Computed values

When Sc6RuSn2 (space group P-62m) is calculated with r2SCAN meta-GGA, the L* is 73, the a* (CIELAB colour) is -2, the b* value is 0.00 and the chroma C* is 2.
We ran HSE06+BSE on CAl₄Cl₆O (space group No. 160) and found that its binding energy E_bind of the lowest momentum-direct exciton is 1.547 eV and its energy of the first bright exciton is 2.016 eV.